DFT results

| Compound | Space group | Case | Functional | Remark | Result |
|---|---|---|---|---|---|
| CuNbO3 | #14 | +1.6% (100) biaxial strain | PBEsol | doubtful: two programs disagree under PBEsol | median energy of the optical transitions 3.013 eV |
| F8Ge3 | #14 | p-type carriers | HSE06+SOC | - | highest power factor over relaxation time (300 K) 8.6 ×10¹⁰ W/(m K² s); highest power factor over relaxation time (600 K) 16 ×10¹⁰ W/(m K² s); highest power factor over relaxation time (900 K) 20 ×10¹⁰ W/(m K² s) |
| GaN3Sc2 | #139 | - | HSE06 | - | theoretical band gap 1.51 eV |
| BiPrSe3 | #63 | - | PBEsol | - | net magnetic moment 0.40 μB/atom |
| BaF6KV | #156 | - | r2SCAN+SOC | - | spin magnetisation 0.18 T |
| Cu4GeHg2S8Si | #6 | under uniaxial strain of +1% in the [100] direction, other dimensions fixed | CAM-B3LYP | - | theoretical band gap 4.25 eV |
| CoGaLa2Sn | #123 | - | r2SCAN | - | quadrupole coupling size (Co) 169 MHz; highest NQR line (Co) 36.3 MHz; field gradient Vzz (Ga) -23.9 ×10²¹ V/m²; field gradient's asymmetry (Ga) 0.00; quadrupole coupling size (Ga) 98.9 MHz; highest NQR line (Ga) 49.5 MHz |
| BiRuSe | #14 | Ru vacancy defect (v_{Ru}), at the defect's most favorable μ limit | r2SCAN with HSE06 band edges | further charges may be stable | formation energy with Fermi level in mid gap 1.68 eV |
| Ag3PS4 | #31 | - | r2SCAN | signs depend on the cell's orientation | piezoelectric stress coefficient (e15) 0.16 C/m²; piezoelectric stress coefficient (e24) 0.22 C/m²; piezoelectric stress coefficient (e31) 0.11 C/m²; piezoelectric stress coefficient (e32) 0.31 C/m²; piezoelectric stress coefficient (e33) -0.79 C/m² |
| ScCu2Ga2 | Immm | - | r2SCAN | - | field gradient Vzz (Sc) -2.85 ×10²¹ V/m²; field gradient's asymmetry (Sc) 0.04; quadrupole coupling size (Sc) 15.2 MHz; highest NQR line (Sc) 3.25 MHz; field gradient Vzz (Cu) 1.79 ×10²¹ V/m²; field gradient's asymmetry (Cu) 0.26 |
| HfO2 | Pca21 | Si on O's site, site 4a at 0.13 0.43 0.36 | r2SCAN with HSE06 band edges | further charges may be stable | transition level above valence band (0/-2) 4.58 eV; transition level below conduction band (0/-2) 1.51 eV |
| Co3N5Sr3 | #2 | - | r2SCAN | - | largest spin moment within a sphere 2.11 μB |
| a-La18.18O63.64Si18.18 | - | C substitutional on O (C_{O}), ⟨…⟩ over sites | r2SCAN | the same calculation in HSE06 failed its lab check; a learned potential made the glass | transition level above valence band (+2/+1) 1.68 eV; transition level above valence band (+1/0) 2.34 eV; transition level above valence band (0/-1) 2.46 eV; transition level above valence band (-1/-2) 3.03 eV; transition level above valence band (+1/-1) 2.40 eV; transition level above valence band (0/-2) 2.74 eV |
| bilayer with MoxW1−xTe2 (x = 0.25) on top of ZrS2 | - | - | r2SCAN+rVV10 with HSE06 band edges | unreliable, as it has next to no gap; this method failed a lab check: barrier for holes | hole barrier from the lower sheet into the upper -1.93 eV |
| Ba3V2Se8 | R-3m | - | r2SCAN+SOC | The undoped crystal's own electrons and holes change the coefficient by 10 μV/K or more up to 10¹⁸ per cm³ at 900 K, and the second set's often at heavier doping and lower temperature too. Those values hang on the gap, and on giving electrons and holes the same relaxation time. r2SCAN usually makes a gap too narrow. HSE06 gives these bands a gap of 1.50 eV | undoped Seebeck coefficient (600 K) 610 μV/K; undoped Seebeck coefficient (900 K) 448 μV/K |
| YIrAl4Si2 | P4/mmm | 193Ir Mössbauer spectrum | r2SCAN | - | isomer shift against Ir metal (Ir) 1.17 mm/s |